We ran r2SCAN on TiVGeC in P-3m1, no. 164 and found that its ρλ figure of merit along the worst transport axis is 30.3 ×10⁻¹⁶ Ω m².
When Ga<sub>4</sub>AlPN<sub>3</sub>Sb in Cm, no. 8 is calculated with HSE06, the computed band gap is 0.00 eV.
We ran r2SCAN on BiMg<sub>2</sub>HfO<sub>6</sub> in R3, no. 146 and found that its m<sub>h</sub>* (ab plane) is 4.8 m0 and its effective mass of holes in the c direction is 5.3 m0.
When FePt<sub>4</sub>Zn in P4/mmm, no. 123 (-1.5% biaxial strain in the (001) plane) is calculated with PBEsol, the D(E) averaged from about 0.2 eV below to about 0.2 eV above E<sub>F</sub> is 0.605 states/eV per atom, the spin polarisation in the vicinity of the Fermi level is -13.59 %, the maximum spin magnetic moment on a single atom is 2.901 μ_B, the orbital moment m<sub>orb</sub> of the most strongly magnetic element is 0.063 μ_B and the average in-plane normal stress (+ tensile, − compressive) is -5.151 GPa.
We ran r²SCAN+rVV10 with HSE06 band edges on a N atom occupying a Te lattice site in 2H-tungsten ditelluride (in the growth that favours it most) and found that its defect formation energy ΔH<sub>D</sub>,q (q = 0, E<sub>F</sub> = E<sub>V</sub>) is 1.55 eV and its defect formation energy ΔH<sub>D</sub>,q (q = -1, E<sub>F</sub> = E<sub>V</sub>) is 2.02 eV.
We ran r²SCAN+rVV10 on KZnScCl<sub>6</sub> in P-31c, no. 163 and found that its DOS-weighted average of E − E<sub>VBM</sub> over occupied Cl 3p states is -1.30 eV.
When a neutral F vacancy in LiSrZnF<sub>6</sub> in P312, no. 149 (27-atom cell) is calculated with SOGGA11, the D(E) averaged from about 0.4 eV below to about 0.4 eV above E<sub>F</sub> is 0.553 states/eV per atom.
We ran r2SCAN on ScAu<sub>6</sub>In in C2/m, no. 12 and found that its ΔH<sub>f</sub> is -0.41 eV atom⁻¹.
We ran r²SCAN+rVV10 on Sr<sub>3</sub>GaSb<sub>3</sub> in Cmce, no. 64 and found that its energy separation ΔE to the next valence band is 0.00 eV.
We ran r²SCAN+rVV10 on Gd<sub>2</sub>PdAuSe<sub>5</sub> in P-1, no. 2 and found that its ΔH<sub>f</sub> is -1.26 eV atom⁻¹.
When Na2Y2O(BO3)2 in P21/c is calculated with r²SCAN shifted to the HSE06 gap, the n<sub>∞</sub> is 1.73, the high-frequency relative permittivity is 3.01, the refractive index n (λ = 589 nm) is 1.75, the Δn (long-wavelength limit) is 0.029, the optical anisotropy Δn (589 nm) is 0.030 and the ν<sub>d</sub> is 57.
We ran r²SCAN+rVV10 on CuBi in Pmma, no. 51 and found that its ΔH<sub>f</sub> is 0.08 eV atom⁻¹.